Crystal  Symmetry  System  Functional  Frequency at 50% cumulative lattice thermal conductivity for 100 nm grains [cm^-1]  Frequency at 90% cumulative lattice thermal conductivity for 100 nm grains [cm^-1]
Sr3Mo2N6  Imm2  at 600 K  r2SCAN  76  573
Ca4SiP4  P42/nmc  at 300 K  r2SCAN  84  173
SrScIrO6  P312  at 600 K  r2SCAN  58  272
HfNH  F-43m  at 600 K  r2SCAN  127  423
YScTeO6  P-31c  at 600 K  r2SCAN  80  230
α-Ni2P2O7  -  at 300 K  r2SCAN+U  79  194
BaMo2O4(PO4)2  P21/c  at 300 K  r2SCAN  68  286
LiInP2O7  P21  at 300 K  r2SCAN  57  178
BaCrS2  P4/nmm  at 300 K  r2SCAN  68  222
βII-Li3VO4  -  at 300 K  r2SCAN  114  260
Sr2DyRuO6  P21/c  at 600 K  r2SCAN  63  210
half-Heusler TiIrAs  -  at 600 K  r2SCAN  88  152